Calculated properties

InGa5As6 in P31m | HSE06 (remark: doubtful: it includes the strain energy of another functional's geometry) | alloy formation enthalpy from the P63mc parent compounds InAs and GaAs 8.370 meV/atom
AuAgS4 in P2/c | SCAN | m_h* (harmonic average over directions) 0.565 m_0
CaZrNi2Sb2 in R3m | SevenNet-0 (machine-learned potential) | atomic volume 20.9 Å³ per atom
SnS2/PbI2 bilayer | r²SCAN+rVV10 | interface binding energy 9.82 meV/Å^2 | vertical distance between the layers 3.599 Å | interfacial dipole step ΔV 0.044 eV
Ba2Au3Ga4Al in P-4m2 | r2SCAN | modulus of the aluminum nuclear quadrupole coupling e²Qq/h 6.30 MHz | highest ν_NQR(Al) 1.89 MHz
MgCN2 (magnesium cyanamide) in R-3m | HSE06+BSE | binding energy E_b of the lowest-energy direct exciton 1.508 eV | refractive index at 589 nm including excitonic effects 1.968
Y6MgIn5 in Cmmm | r2SCAN | V_zz at the Mg nucleus 0.05 ×10²¹ V/m² | (V_xx − V_yy)/V_zz at the Mg site 0.71 | modulus of the magnesium nuclear quadrupole coupling e²Qq/h 0.240 MHz | highest ν_NQR(Mg) 0.067 MHz
Zr2Nb5C3 in R-3m, neutral Nb vacancy (site 2 of 3), 40-atom cell, from the pure elements | PBEsol | formation enthalpy 3.42 eV